DFT results

compound; symmetry; theory; result
orthorhombic Be4Pt5Ca2; Fmmm, No. 69; r2SCAN; "energy above the convex hull 17 meV atom⁻¹; cohesion energy 5.21 eV/atom; density of states at the Fermi level 0.24 per eV per atom; unrenormalized Sommerfeld coefficient γ_0 6.3 mJ/(mol K²); D_calc 10.53 g/cm³; formation energy with SOC -0.845 eV/atom"
HfMoCN; P31m; PBEsol+DMFT; coefficient of the T-linear term in the electronic heat capacity 4.560 mJ/(mol K²)